DFT results

crystal	symmetry	functional	result
orthorhombic SbAl₄PAs₄	Imm2	GFN1-xTB (tight binding)	unit-cell volume 459.0 Å³; number of formula units Z 2
monoclinic Ge₅Se₅S	Cm	DFT-PBEsol	unit-cell volume 472.0 Å³; number of formula units Z 2; volume per atom 21.45 Å³
Y2H3	P42/mcm	DFT-r2SCAN	unit-cell volume (Z = 2) 142.4 Å³
CaMg3O4	Pm-3m	DFT-r2SCAN	unit-cell volume 85.28 Å³; number of atoms in the cell 8
tetragonal magnesium zinc chromium nitride (Mg₂ZnCrN₄)	I4̄2m	r2SCAN+rVV10	unit-cell volume 186.2 Å³; number of formula units Z 2
CoPtNi6Si4	Pm	MACE-MPA-0 (machine-learned potential)	unit-cell volume 137.0 Å³; number of formula units Z 1
monoclinic Gd₂Mn₃Sb₄S₁₂	Cm	PBE+U	unit-cell volume (42 atoms) 921.9 Å³; volume per atom 21.95 Å³
tetragonal Pd-Ag-Al compound PdAgAl₄	P4/mmm	PET-OMat-S (machine-learned potential)	unit-cell volume 111.0 Å³; number of formula units Z 1; volume per atom 18.49 Å³
moganite (SiO₂)	C2/c	non-SCC DFTB (tight binding)	unit-cell volume 451.8 Å³; number of atoms in the cell 36; volume per atom 12.55 Å³
TbRuGe	Pnma	DFT-r2SCAN	unit-cell volume (12 atoms) 224.0 Å³
Y2NiN2	I4/mmm	DFT-r2SCAN	unit-cell volume 142.7 Å³; number of atoms in the cell 10; volume per atom 14.27 Å³
monoclinic V-Mn-Ga compound VMn₆Ga₃	P2₁/m	DFT-r2SCAN	unit-cell volume 287.8 Å³; number of formula units Z 2
tetragonal Mg₃SeTe₂	I4̄m2	DFT-PBEsol	unit-cell volume 369.7 Å³; number of atoms in the cell 12; volume per atom 30.80 Å³
Sr6SiGeO2	Imm2	MACE-MPA-0 (machine-learned potential)	unit-cell volume 513.2 Å³; number of formula units Z 2
PdTeSe	P3m1	DFT-PBEsol	unit-cell volume (3 atoms) 64.13 Å³
tetragonal Ga₃P₂As	I4̄m2	GFN1-xTB (tight binding)	unit-cell volume (Z = 2) 275.5 Å³